DFT results

amorphous As<sub>40</sub>Se<sub>60</sub>, electrons trapped by the film itself / HSE06 (remark: this method missed its lab check; a learned potential made the glass; only 3 of 6 sites gave a value) / spread (1σ) across sites of the vertical defect level above E<sub>v</sub> for charge -1 to 0 0.12 eV
amorphous Si<sub>33.33</sub>O<sub>66.67</sub>, interstitial Ni atom / HSE06 (remark: this method missed its lab check; a learned potential made the glass; HSE06 spreads holes too much in silica) / spread (1σ) across sites of the vertical defect level above E<sub>v</sub> for charge +2 to +1 0.50 eV / spread (1σ) across sites of the vertical defect level above E<sub>v</sub> for charge +1 to +2 0.25 eV / spread (1σ) across sites of the vertical defect level above E<sub>v</sub> for charge 0 to +1 0.69 eV
amorphous Hf2Si2O5N2, P on Si's site / HSE06 (remark: this method missed its lab check in oxides; a learned potential made the glass) / spread (1σ) across sites of the vertical defect level above E<sub>v</sub> for charge -1 to 0 0.08 eV
amorphous Ta<sub>28.57</sub>O<sub>71.43</sub>, Cu substituting for Ta / HSE06 (remark: this method missed its lab check; a learned potential made the glass; often inside a band) / spread (1σ) across sites of the vertical defect level above E<sub>v</sub> for charge -3 to -4 0.35 eV